Calculated properties

Q: What does DFT (r2SCAN) give for cubic MoNbZn4 (F-43m)?
A: The plasma frequency is 3.54 eV, the rms Fermi velocity is 4.02 ×10⁵ m/s and the resistivity times mean free path is 17.0 ×10⁻¹⁶ Ω m².

Task: estimate the DFT (r2SCAN) result for Ca5YPt6 (Cmmm).
Answer: reflectance (450 nm) 57 %, reflectance (550 nm) 70 %, reflectance (633 nm) 76 % and reflectance (650 nm) 77 %